Simulation summary

When YbVO₃ in P-1, No. 2 is calculated with r²SCAN+U, the cell volume V (Z = 4) is 219.0 Å³ and the volume per atom is 10.95 Å³.
When SrGaN in P4/nmm, No. 129 is calculated with MACE-MPA-0 (machine-learned potential), the cell volume V (6 atoms) is 115.8 Å³ and the volume per atom is 19.29 Å³.
We ran r²SCAN+rVV10 on ZrPt2S6 in C2/m and found that its cell volume V (18 atoms) is 363.4 Å³ and its volume per atom is 20.19 Å³.
When MgCd2Hg2Te5 in I-4m2 is calculated with DFT (PBEsol), the cell volume V (20 atoms) is 686.6 Å³.
When Pb2SeTe in R-3m is calculated with PET-OMat-S (machine-learned potential), the cell volume V (hexagonal axes) is 391.5 Å³ and the number of formula units Z is 3.
We ran r2SCAN meta-GGA on Ca₂ScPuO₆ in P2₁/c, No. 14 and found that its cell volume V is 263.2 Å³ and its number of formula units Z is 2.
When CaNbP in P4/nmm, No. 129 is calculated with PET-MAD-S 1.6 (machine-learned potential), the cell volume V (Z = 2) is 118.9 Å³ and the volume per atom is 19.82 Å³.
We ran DFT-LDA on sodium monoxide in Fm-3m, No. 225 and found that its cell volume V is 158.6 Å³ and its number of formula units Z is 4.